HSE06 predicts that B3 Ba3 Cr1 O9 (R-3) has a max. abs. magnetic moment per Cr atom (within atomic spheres) of 2.54 μ_B.